Simulation summary

When monoclinic In4ScLuS8 in C2/m, monoclinic is calculated with PBEsol, the lowest optical phonon at the zone centre (negative if imaginary) is 45.41 cm⁻¹.

We ran r2SCAN on monoclinic Co3KCs2Se6 in C2/m, monoclinic and found that its volume is 23.0 Å³/atom.

When zincblende HgSe is calculated with SCAN0, the calculated band gap is 0.47 eV. Measurements on HgSe (F-43m) find a band gap of 0.0 eV (zero-gap material).

We ran r2SCAN shifted to the HSE06 gap on Al2TiO5 in Cmc21 and found that its refractive index at 589 nm (along a) is 1.94, its refractive index at 589 nm (along b) is 1.99 and its refractive index at 589 nm (along c) is 1.92. Experiment gives Al2TiO5 (Cmcm) a refractive index of 2.025 (at 589 nm, least principal value). Experiment gives Al2TiO5 (orthorhombic, Cmcm) a refractive index of 2.04 (at 589 nm, greatest principal value).

When CaNb2N4 in Cmcm is calculated with r2SCAN, the mean Bader basin volume (Ca) is 11.1 Å³, the mean Bader basin volume (Nb) is 9.9 Å³ and the mean Bader basin volume (N) is 13.2 Å³.

When Sr5Si2N6 in C2/c is calculated with r2SCAN, the mean on site force constant (Sr) is 115 N/m, the mean on site force constant (Si) is 488 N/m and the mean on site force constant (N) is 222 N/m.

When rhombohedral Re2WZrN6 in R3, rhombohedral is calculated with r2SCAN, the formation energy is -0.45 eV/atom.

We ran r2SCAN+rVV10 on P4/nmm LaOBr(001) on Im-3m Mo(100) (remark: an idealized interface; this method failed its lab check) and found that its inverse interface capacitance with relaxed ions is -1.3 m²/F and its added equivalent oxide thickness with relaxed ions is -0.4 Å.

We ran rSCAN on cubic W in Pm-3n, cubic and found that its calculated band gap is 0.00 eV. In the lab, it shows a band gap of 0 eV (β, a metal, no gap).

We ran r2SCAN on tetragonal ZnCa4 in I4/mmm, tetragonal and found that its daylight through a 10 nm film is 62 %, its width of hyperbolic range is 0.00 eV and its mean interband ε2 from 800 to 2500 nm is 21.

We ran r2SCAN shifted to the HSE06 gap on tetragonal Ta9O25P in I-4, tetragonal and found that its refractive index at long wavelengths is 2.04, its electronic permittivity is 4.15, its refractive index at 589 nm is 2.09, its birefringence at long wavelengths is 0.048, its birefringence at 589 nm is 0.052 and its Abbe number is 28.

We ran r2SCAN on orthorhombic RbMoO6I in Pna2_1, orthorhombic and found that its mean Bader basin volume (Rb) is 27.7 Å³, its mean Bader basin volume (Mo) is 9.1 Å³, its mean Bader basin volume (I) is 15.2 Å³ and its mean Bader basin volume (O) is 15.8 Å³.

We ran r2SCAN on Sn2Ho2O7 pyrochlore and found that its lattice thermal conductivity along a at 300 K by the Boltzmann equation in r2SCAN is 3.26 W/(m K), its lattice thermal conductivity along b at 300 K by the Boltzmann equation in r2SCAN is 3.26 W/(m K), its lattice thermal conductivity along c at 300 K by the Boltzmann equation in r2SCAN is 3.26 W/(m K), its free path beyond which half of the heat is carried at 300 K by the Boltzmann equation in r2SCAN is 37.8 nm, its mean lattice thermal conductivity with one isotope of each element at 300 K by the Boltzmann equation in r2SCAN is 3.26 W/(m K) and its share of the heat-carrying phonons' scattering that is by four-phonon collisions at 300 K by the Boltzmann equation in r2SCAN is 13.0 %.

When monoclinic Ba2AsN2 in C2/m, monoclinic is calculated with r2SCAN+rVV10 shifted to the HSE06 gap, the refractive index at long wavelengths is 3.02, the electronic permittivity is 9.13, the refractive index at 589 nm is 3.03, the birefringence at long wavelengths is 0.499, the birefringence at 589 nm is 1.454 and the onset of direct absorption at 1 per μm is 1.28 eV.

When tetragonal ordered TiCoPdGa0.5Al0.5 in P-4m2, tetragonal is calculated with AM05, the net magnetic moment is 0.09 μB/atom.

We ran r2SCAN+rVV10 on tetragonal ordered Mg0.5Cd0.25Zn0.25Te in P-42m, tetragonal and found that its shear modulus is 15 GPa and its Young's modulus is 41 GPa.